We ran r2SCAN+U on hexagonal Ce₃(BO₃)₂Cl₃ (#176) and found that its rms atomic displacement of cerium per Cartesian direction at 298 K is 0.092 Å, its rms atomic displacement of boron per Cartesian direction at 298 K is 0.083 Å, its rms atomic displacement of oxygen per Cartesian direction at 298 K is 0.113 Å and its rms atomic displacement of chlorine per Cartesian direction at 298 K is 0.114 Å.
We ran DFT (r2SCAN) on orthorhombic CoPS (#61) and found that its rms atomic displacement of cobalt per Cartesian direction at 298 K is 0.051 Å, its rms atomic displacement of phosphorus per Cartesian direction at 298 K is 0.057 Å and its rms atomic displacement of sulfur per Cartesian direction at 298 K is 0.057 Å.
When monoclinic Ca₁₁Fe₂N₁₀ (#8) is calculated with DFT (r2SCAN), the rms atomic displacement of calcium per Cartesian direction at 298 K is 0.094 Å, the rms atomic displacement of iron per Cartesian direction at 298 K is 0.076 Å and the rms atomic displacement of nitrogen per Cartesian direction at 298 K is 0.098 Å.
We ran DFT (r2SCAN) on tetragonal Li₂O (#136) and found that its rms atomic displacement of lithium per Cartesian direction at 298 K is 0.111 Å and its rms atomic displacement of oxygen per Cartesian direction at 298 K is 0.090 Å.
We ran DFT (r2SCAN) on monoclinic K₂ZrGe₂O₇ (#15) and found that its rms atomic displacement of potassium per Cartesian direction at 298 K is 0.132 Å, its rms atomic displacement of zirconium per Cartesian direction at 298 K is 0.069 Å, its rms atomic displacement of germanium per Cartesian direction at 298 K is 0.072 Å and its rms atomic displacement of oxygen per Cartesian direction at 298 K is 0.106 Å.
We ran r2SCAN+rVV10 on rhombohedral NaSmSe₂ (#166) and found that its rms atomic displacement of sodium per Cartesian direction at 298 K is 0.138 Å, its rms atomic displacement of samarium per Cartesian direction at 298 K is 0.093 Å and its rms atomic displacement of selenium per Cartesian direction at 298 K is 0.095 Å.
We ran r2SCAN+U on Y5Mo2O12 (Pmn21) and found that its rms atomic displacement of yttrium per Cartesian direction at 298 K is 0.064 Å, its rms atomic displacement of molybdenum per Cartesian direction at 298 K is 0.061 Å and its rms atomic displacement of oxygen per Cartesian direction at 298 K is 0.078 Å.
When cubic CrIr₃ (#221) is calculated with DFT (r2SCAN), the rms atomic displacement of chromium per Cartesian direction at 298 K is 0.056 Å and the rms atomic displacement of iridium per Cartesian direction at 298 K is 0.047 Å.
When tetragonal Sr₂GdCu₂RuO₈ (#127) is calculated with DFT (r2SCAN), the rms atomic displacement of strontium per Cartesian direction at 298 K is 0.088 Å, the rms atomic displacement of gadolinium per Cartesian direction at 298 K is 0.066 Å, the rms atomic displacement of copper per Cartesian direction at 298 K is 0.066 Å, the rms atomic displacement of ruthenium per Cartesian direction at 298 K is 0.055 Å and the rms atomic displacement of oxygen per Cartesian direction at 298 K is 0.089 Å.
We ran DFT (r2SCAN) on orthorhombic K₃Pt₂O₄ (#63) and found that its rms atomic displacement of potassium per Cartesian direction at 298 K is 0.127 Å, its rms atomic displacement of platinum per Cartesian direction at 298 K is 0.092 Å and its rms atomic displacement of oxygen per Cartesian direction at 298 K is 0.115 Å.
When orthorhombic Gd₃AlO₆ (#36) is calculated with DFT (r2SCAN), the rms atomic displacement of gadolinium per Cartesian direction at 298 K is 0.065 Å, the rms atomic displacement of aluminum per Cartesian direction at 298 K is 0.065 Å and the rms atomic displacement of oxygen per Cartesian direction at 298 K is 0.078 Å.
We ran r2SCAN+rVV10 on tetragonal AgCuIn₂Te₄ (#121) and found that its rms atomic displacement of silver per Cartesian direction at 298 K is 0.169 Å, its rms atomic displacement of copper per Cartesian direction at 298 K is 0.146 Å, its rms atomic displacement of indium per Cartesian direction at 298 K is 0.126 Å and its rms atomic displacement of tellurium per Cartesian direction at 298 K is 0.122 Å.